DFT results

r²SCAN gives a (21-31)-oriented rhombohedral intermetallic CoZn3Ga surface (space group R-3m) (non-spin-polarized) (remark: may be polar) a surface energy of 1.46 J/m². GGA-PBEsol predicts that the (11-20) surface of In4AlAs3Sb2 (space group R3m) (4.4 Å film) has a surface energy of 0.40 J/m². r²SCAN predicts that a (0 1 0)-oriented double perovskite strontium yttrium tantalate surface (O-terminated, with O and SrO beneath) has a surface energy of 1.29 J/m². r²SCAN gives the (10-10) surface of hexagonal Ru2B3 (ruthenium boride) (space group P6_3/mmc) a surface energy of 2.67 J/m².